Simulation summary

HfSnO4 (P2/c) by r2SCAN -> volume of the unit cell 165.4 Å³, number of atoms in the cell 12
NaYP2O7 (P21, no. 4) by r2SCAN -> cell volume 306.7 Å³, number of formula units Z 2
SrFeCO2 (P4/mmm) by rev-vdW-DF2 -> unit cell volume (Z = 1) 58.48 Å³, volume per atom 11.70 Å³
InCuSn (F-43m, no. 216) by PBEsol -> unit-cell volume (Z = 4) 252.3 Å³
InAl2SbAs2 (I-4m2, no. 119) by PBE -> cell volume V 330.8 Å³, number of formula units Z 2
NaInS2 (I-42d, no. 122) by r2SCAN -> unit cell volume (Z = 4) 424.3 Å³
Cd4B6O12Te (I-43m, no. 217) by r2SCAN -> cell volume (Z = 2) 523.5 Å³
BaSr2Lu4O9 (R32, no. 155) by PBEsol -> conventional cell volume (hexagonal axes, 48 atoms) 739.9 Å³
Rb3Au3Sb2 (R-3m, no. 166) by HSEsol -> cell volume (hexagonal axes, 24 atoms) 782.9 Å³
MoNi2Cu (P4/mmm, no. 123) by PBEsol -> cell volume 47.17 Å³, number of atoms in the cell 4
SrReF6 (Fm-3m, no. 225) by r2SCAN -> cell volume V 665.0 Å³, number of atoms in the cell 32, volume per atom 20.78 Å³
NiRu2 (I4/mmm) by MACE-MPA-0 (machine-learned potential) -> unit cell volume (Z = 2) 78.75 Å³